{"formula": "Ni2In-type Zr₂Al", "xc": "r2SCAN", "remark": "metallic, and in good metals electrons carry most of the heat", "bulk/shear modulus ratio": 1.84, "speed of sound (longitudinal) [km/s]": 5.74, "shear wave velocity [km/s]": 3.22, "Debye-averaged speed of sound [km/s]": 3.59, "Debye temperature TD [K]": 390, "minimum lattice thermal conductivity [W/m-K]": 0.90}
{"formula": "Sr₂La₂CuMnO₈", "sg": "C2/m", "xc": "r²SCAN+U", "bulk/shear modulus ratio": 1.86, "speed of sound (longitudinal) [km/s]": 6.26, "shear wave velocity [km/s]": 3.51, "Debye-averaged speed of sound [km/s]": 3.90, "Debye temperature TD [K]": 491, "minimum lattice thermal conductivity [W/m-K]": 1.3}
{"formula": "Sc₃Hf₂Co₂", "sg": "C2/m", "xc": "r2SCAN", "remark": "metallic, and in good metals electrons carry most of the heat", "bulk/shear modulus ratio": 2.11, "speed of sound (longitudinal) [km/s]": 4.34, "shear wave velocity [km/s]": 2.34, "Debye-averaged speed of sound [km/s]": 2.61, "Debye temperature TD [K]": 290, "minimum lattice thermal conductivity [W/m-K]": 0.70}
{"formula": "Ba2MgPtO6", "sg": "Fm-3m", "xc": "r2SCAN", "remark": "metallic, and in good metals electrons carry most of the heat", "bulk/shear modulus ratio": 1.73, "speed of sound (longitudinal) [km/s]": 5.62, "shear wave velocity [km/s]": 3.21, "Debye-averaged speed of sound [km/s]": 3.57, "Debye temperature TD [K]": 449, "minimum lattice thermal conductivity [W/m-K]": 1.2}
{"formula": "Cu₄Al₃", "sg": "R3̄", "xc": "r2SCAN", "remark": "metallic, and in good metals electrons carry most of the heat", "bulk/shear modulus ratio": 2.72, "speed of sound (longitudinal) [km/s]": 5.79, "shear wave velocity [km/s]": 2.88, "Debye-averaged speed of sound [km/s]": 3.23, "Debye temperature TD [K]": 413, "minimum lattice thermal conductivity [W/m-K]": 1.2}
{"formula": "Ba₂In₂SnBi₄", "sg": "C2/m", "xc": "r²SCAN+rVV10", "remark": "metallic, and in good metals electrons carry most of the heat", "bulk/shear modulus ratio": 2.21, "speed of sound (longitudinal) [km/s]": 2.51, "shear wave velocity [km/s]": 1.34, "Debye-averaged speed of sound [km/s]": 1.49, "Debye temperature TD [K]": 137, "minimum lattice thermal conductivity [W/m-K]": 0.27}
{"formula": "Au₅Zn₅Al₂", "sg": "R3̄m", "xc": "r2SCAN", "remark": "metallic, and in good metals electrons carry most of the heat", "bulk/shear modulus ratio": 6.24, "speed of sound (longitudinal) [km/s]": 3.39, "shear wave velocity [km/s]": 1.23, "Debye-averaged speed of sound [km/s]": 1.40, "Debye temperature TD [K]": 164, "minimum lattice thermal conductivity [W/m-K]": 0.50}
{"formula": "Mg₃Zn₂Ga₄", "sg": "C2/m", "xc": "r2SCAN", "remark": "metallic, and in good metals electrons carry most of the heat", "bulk/shear modulus ratio": 2.53, "speed of sound (longitudinal) [km/s]": 4.36, "shear wave velocity [km/s]": 2.22, "Debye-averaged speed of sound [km/s]": 2.49, "Debye temperature TD [K]": 283, "minimum lattice thermal conductivity [W/m-K]": 0.72}
{"formula": "Ca3Ga4", "sg": "Immm", "xc": "r2SCAN", "remark": "metallic, and in good metals electrons carry most of the heat", "bulk/shear modulus ratio": 1.85, "speed of sound (longitudinal) [km/s]": 4.20, "shear wave velocity [km/s]": 2.35, "Debye-averaged speed of sound [km/s]": 2.62, "Debye temperature TD [K]": 268, "minimum lattice thermal conductivity [W/m-K]": 0.58}
{"formula": "SrMn₃P₂", "sg": "C2/m", "xc": "r2SCAN", "remark": "metallic, and in good metals electrons carry most of the heat", "bulk/shear modulus ratio": 1.46, "speed of sound (longitudinal) [km/s]": 4.30, "shear wave velocity [km/s]": 2.57, "Debye-averaged speed of sound [km/s]": 2.85, "Debye temperature TD [K]": 321, "minimum lattice thermal conductivity [W/m-K]": 0.75}
{"formula": "BaCuS2", "sg": "P4/nmm", "xc": "r2SCAN", "remark": "metallic, and in good metals electrons carry most of the heat", "bulk/shear modulus ratio": 2.56, "speed of sound (longitudinal) [km/s]": 4.31, "shear wave velocity [km/s]": 2.19, "Debye-averaged speed of sound [km/s]": 2.45, "Debye temperature TD [K]": 258, "minimum lattice thermal conductivity [W/m-K]": 0.60}
{"formula": "SrZnAsO", "sg": "P3̄m1", "xc": "r2SCAN", "bulk/shear modulus ratio": 1.99, "speed of sound (longitudinal) [km/s]": 4.86, "shear wave velocity [km/s]": 2.66, "Debye-averaged speed of sound [km/s]": 2.97, "Debye temperature TD [K]": 328, "minimum lattice thermal conductivity [W/m-K]": 0.78}